{"compound": "FeNiB2", "space_group": "Pmn21", "method": "PET-MAD-S 1.6 (machine-learned potential)", "conventional cell volume (Z = 2) [Å³]": 61.73}
{"compound": "L10 NiZn", "space_group": "P4/mmm", "method": "PBE", "unit cell volume [Å³]": 24.14, "number of formula units Z": 1}
{"compound": "trigonal BaCaCd2Zn2", "space_group": "P-3m1", "method": "PBEsol", "unit cell volume (6 atoms) [Å³]": 157.0}
{"compound": "NbV2P", "space_group": "P42/n", "method": "r²SCAN", "unit cell volume (32 atoms) [Å³]": 451.2}